Calculations on Ba₃MoO₆ (C2/m) with HISS+SOC yield a cell volume V of 331.3 Å³ and a number of formula units Z of 2.